- Tl6I5Br (C2/m, No. 12): r2SCAN with spin–orbit coupling VB spin splitting 0.00 meV, valence-band spin-splitting constant 0.00 eV Å, conduction-band spin splitting 0.00 meV, spin-splitting coefficient αCB 0.00 eV Å
- C6H14N4 (C2/c): r2SCAN+rVV10 C11 13.7 GPa, C12 10.7 GPa, C13 6.4 GPa, C22 11.8 GPa, C23 6.3 GPa, C33 50.2 GPa
- Ta3Fe8In (P3m1): HSE06 calculated energy band gap 0.00 eV
- RbEuO2 (R-3m): r²SCAN hydrostatic pressure coefficient of the energy gap 2.7 meV/GPa, calculated slope of Eg versus the natural logarithm of volume -0.21 eV, calculated aV (lowest direct gap) -1.06 eV, relative change in magnetic moment per unit volumetric strain, (dM/M)/(dV/V) 0.09, bulk modulus 77.1 GPa
- Cu2HfTe3 (C2/m), -3.6% uniaxial strain along [100]: SevenNet-0 (machine-learned potential) strain-induced change in total energy 4.646 meV atom⁻¹, uniaxial stress σ (positive in tension) -1.604 GPa
- Y5IrIn4 (P4/mmm, No. 123): r²SCAN product of resistivity and electron mean free path along the least favourable axis 38.1 ×10⁻¹⁶ Ω m², current spin polarization -3 %
- Cs2HfMo3O12 (C2/c): r²SCAN E above hull 0.0 meV atom⁻¹, atomisation energy per atom 5.75 eV atom⁻¹, density 4.35 g cm⁻³, E_form (SOC) -2.491 eV atom⁻¹
- Nb2CuAl3 (R-3m, No. 166): r²SCAN ΔHf -0.49 eV atom⁻¹
- cubic LuH2: r²SCAN ε2 at 3 eV excluding the intraband (Drude) term 7.7, ε2 at 5 eV excluding the intraband (Drude) term 5.4
- Ti2MoFe5B2 (P4/mbm): r²SCAN Ti 3d orbital occupancy per atom 2.8, mean energy of the filled titanium 3d states measured from the Fermi level -2.44 eV, Mo 4d orbital occupancy per atom 5.2, mean energy of the filled molybdenum 4d states measured from the Fermi level -3.68 eV, Fe 3d orbital occupancy per atom 6.9, mean energy of the filled iron 3d states measured from the Fermi level -2.28 eV
- CoPtSi (F-43m, No. 216): r²SCAN bulk modulus B0 168 GPa
- diamond cubic Si, N interstitial, in the growth that favours it most: r2SCAN with HSE06 band edges E_f(q = +1, EF = E_VBM) 2.77 eV, E_f(q = 0, EF = E_VBM) 3.30 eV, E_f(q = -1, EF = E_VBM) 4.22 eV
- Ba2CaPt7Al2 (R-3m, No. 166): r²SCAN ε2 at 3 eV excluding the intraband (Drude) term 9.8, ε2 at 5 eV excluding the intraband (Drude) term 6.2
- HfTa2WO10 (P4mm): PET-OMat-S (machine-learned potential) atomic volume 14.8 Å3/atom
- amorphous hafnium lanthanum oxynitride (La/(Hf+La) = 0.3, N/(N+O) = 0.5): r2SCAN+rVV10 (remark: a learned potential made the glass) ε∞ 5.88, ε(0) 26.9
- BaSrSnGe (Amm2, No. 38): r²SCAN Ge 4s orbital occupancy per atom 1.6, mean energy of the filled germanium 4s states measured from the Fermi level -8.15 eV, Ge 4p orbital occupancy per atom 3.6, mean energy of the filled germanium 4p states measured from the Fermi level -2.01 eV
- CuSi2P3 (Cc, No. 9), n-type conduction: HSE06 with spin–orbit coupling max. power factor/τ (T = 300 K) 14 ×10¹⁰ W/(m K² s), max. power factor/τ (T = 600 K) 37 ×10¹⁰ W/(m K² s), max. power factor/τ (T = 900 K) 64 ×10¹⁰ W/(m K² s)
- NiAs-type AlAs (P63/mmc), +2% uniaxial strain along [0001], other dimensions held: HSE06 lowest ω_opt(Γ) (< 0 if imaginary) 147.1 cm-1
- non-crystalline NiTaB (atomic ratio Ni:Ta:B = 50:12:38): r²SCAN (remark: a learned potential made the glass) KG electrical resistivity at 300 K 182 uOhm cm
- MgCdHg2S4 (Pm, No. 6): SOGGA11 ΔHf -0.55 eV atom⁻¹
- double perovskite Sr2AlTaO6 (Fm-3m): r²SCAN calculated smallest same-k valence-to-conduction gap with SOC 4.07 eV
- KMgIrCl6 (P-31c, No. 163): r2SCAN+rVV10 vibrational free energy F_vib at T = 50 K 34 meV atom⁻¹, vibrational free energy F_vib at T = 100 K 30 meV atom⁻¹, vibrational free energy F_vib at T = 200 K 11 meV atom⁻¹, vibrational free energy F_vib at T = 298 K -18 meV atom⁻¹, vibrational free energy F_vib at T = 600 K -150 meV atom⁻¹, vibrational free energy F_vib at T = 1000 K -384 meV atom⁻¹
- Ba8RhPd5 (I-4, No. 82), neutral Rh vacancy, Rh-rich: r²SCAN unrelaxed E_form 0.49 eV, change in total magnetic moment 0.0 μB
- FrK2Au3Bi2 (R-3m, No. 166): r2SCAN with spin–orbit coupling VB spin splitting 0.00 meV, valence-band spin-splitting constant 0.00 eV Å, conduction-band spin splitting 0.00 meV, spin-splitting coefficient αCB 0.00 eV Å